{"compound": "Ti6BSe2", "space_group": "P-62m", "method": "r2SCAN", "remark": "metallic, and in good metals electrons carry most of the heat", "Pugh ratio (K/G)": 1.76, "longitudinal sound velocity [km s⁻¹]": 6.83, "vt [km s⁻¹]": 3.88, "average speed of sound [km s⁻¹]": 4.32, "TD [K]": 525, "minimum lattice thermal conductivity [W m⁻¹ K⁻¹]": 1.4}
{"compound": "EuN7Si4Yb", "space_group": "P63mc, No. 186", "method": "r2SCAN", "heat of formation [eV per atom]": -1.41}
{"compound": "Ba2Cl8CrK", "space_group": "P-1, No. 2", "method": "r2SCAN+U+rVV10 shifted to the HSE06 gap", "zero-frequency electronic refractive index": 1.79, "high-frequency dielectric constant": 3.21, "n at 589 nm": 1.83, "birefringence Δn at long wavelengths": 0.045, "birefringence at 589 nm": 0.050, "Abbe number Vd": 28}
{"compound": "H2KO2P", "space_group": "C2/c, No. 15", "method": "r2SCAN", "bandgap (r2SCAN, SOC not included) [eV]": 5.71}
{"compound": "AlAs2Nb5", "space_group": "I4/mcm, No. 140", "method": "r2SCAN", "volume-normalised absorption cross-section of a small spherical particle in water over 400–700 nm [μm²/μm³]": 12, "volume-normalised absorption cross-section of a small spherical particle in water over 700–1350 nm [μm²/μm³]": 3.9}
{"compound": "Sr2PdCu3Ge4", "space_group": "P-4m2", "method": "r2SCAN", "occupation n_4d per Pd atom": 9.3, "Pd 4d-band center vs. EF (occupied states) [eV]": -3.52, "occupation n_3d per Cu atom": 9.7, "Cu 3d-band center vs. EF (occupied states) [eV]": -3.34, "occupation n_4s per Ge atom": 1.6, "Ge 4s-band center vs. EF (occupied states) [eV]": -8.50}
{"compound": "CaO6Sc2Ti", "space_group": "R3, No. 146", "system": "conduction electrons", "method": "r2SCAN + spin-orbit coupling", "remark": "The electrons are so heavy that they may hop rather than move in bands, which the calculation assumes", "Seebeck coefficient α for a doping density of 1e+18/cm³ at 300 K [uV/K]": -844, "Seebeck coefficient α for a doping density of 1e+19/cm³ at 300 K [uV/K]": -646, "Seebeck coefficient α for a doping density of 1e+20/cm³ at 300 K [uV/K]": -448, "Seebeck coefficient α for a doping density of 1e+21/cm³ at 300 K [uV/K]": -250}
{"compound": "K2NiO6Pu", "space_group": "I4/mmm, No. 139", "method": "HSE06", "calculated VBM–CBM gap [eV]": 1.08}
{"compound": "Ge4IrPd", "space_group": "P4/mmm, No. 123", "method": "MACE-MPA-0 (machine-learned potential)", "minimum optical phonon frequency ω_min at the Γ point (imaginary modes negative) [1/cm]": 71.20}
{"compound": "AsBSi2", "space_group": "I-42d, No. 122", "method": "r2SCAN", "minimum optical phonon frequency ω_min at the Γ point (imaginary modes negative) [1/cm]": 158.9}
{"compound": "Sr4Ti3O10", "space_group": "I4/mmm", "method": "r2SCAN", "formation energy relative to the convex hull [meV/atom]": 0.0, "cohesive energy per atom [eV per atom]": 6.33, "volumetric mass density [g/cm³]": 5.06}
{"compound": "InPdY4", "space_group": "F-43m, No. 216", "method": "r2SCAN", "Vzz at the Pd nucleus [×10²¹ V/m²]": 14.6, "palladium electric field gradient (EFG) asymmetry parameter": 0.00, "abs(CQ) for Pd [MHz]": 234, "highest Pd NQR frequency [MHz]": 70.1, "Vzz at the In nucleus [×10²¹ V/m²]": 11.9, "indium electric field gradient (EFG) asymmetry parameter": 0.00}